DFT results

| Compound | Symmetry | System | Theory | Remark | Result |
|---|---|---|---|---|---|
| (0 1 0)-oriented Si2GeN4 surface | P21/m | 5.9 Å film | revPBE | doubtful: it includes the strain energy of another functional's geometry | E_surf 2.16 J/m² |
| LaScGeH | I4/mmm | - | r2SCAN meta-GGA | - | volume 19.9 Å^3/atom |